Computed values

| Formula | Space group | Method | Volume of the unit cell [Å³] | Number of atoms in the cell | Volume per atom [Å³] |
|---|---|---|---|---|---|
| PdCo4Sc5 | P4/mmm, tetragonal | GGA-PBEsol | 150.6 | 10 | 15.06 |
| Al3NiPtRh | P3m1, trigonal | r²SCAN | 79.28 | 6 | 13.21 |